r²SCAN's harmonic phonons predicts that YSbO₄ in #13 has a ΔEg(ZPR) at fixed lattice constants with r²SCAN phonons of -543 meV and a fixed-cell band-gap renormalisation at 300 K using r2SCAN phonons of -695 meV.